Sr₂As₆O₁₁ (P1) | r²SCAN | spontaneous polarisation 12.0 μC/cm² | switching barrier upper bound 4.3 meV/atom | polar well depth upper bound 1.2 meV/atom | ideal switching field upper bound 15.6 MV/cm | non-polar reference's energy above the crystal 1.2 meV/atom
MgIrIn₂ (Cmcm), (021) surface | r²SCAN | work function 3.30 eV
CsGdCuS₃ (Cmcm) | r2SCAN+rVV10 | volume 26.3 Å³ per atom
iron orthotantalate (FeTaO₄) (P2/c) | r²SCAN | bulk modulus 208 GPa